Simulation summary

When CrNi2Te4 (C2/m) is calculated with PBEsol, the unit-cell volume (Z = 2) is 282.1 Å³.